* Mn3 Si1 Ti2 (R-3m): r2SCAN calculated density 5.91 g/cc, DOS(EF) 0.58 per eV per atom
* Be1 Cu3 O4 (P42/mmc): r2SCAN+U calculated density 5.63 g/cc
* Bi1 Ca2 Ga1 P1 (P21/m): r2SCAN+rVV10 (remark: elastically unstable) calculated density 4.72 g/cc
* NiInGe (P4/nmm): r2SCAN calculated density 7.89 g/cc, energy relative to competing phases 27 meV/atom, atomisation energy per atom 3.80 eV/atom, DOS(EF) 0.33 per eV per atom